Calculated properties

We ran r²SCAN+SOC on C₂₂H₂₀N₂O₁₈U₂ [P1̄] and found that its magnitude of the valence-band spin splitting is 0.00 meV, its spin-splitting coefficient αVB is 0.00 eV Å, its spin-splitting energy ΔE (CB) is 0.00 meV and its conduction-band spin-splitting coefficient α is 0.00 eV Å.
We ran r²SCAN+SOC on KAgCr₂O₇ [Pnma] and found that its magnitude of the valence-band spin splitting is 0.00 meV, its spin-splitting coefficient αVB is 0.00 eV Å, its spin-splitting energy ΔE (CB) is 0.00 meV and its conduction-band spin-splitting coefficient α is 0.00 eV Å.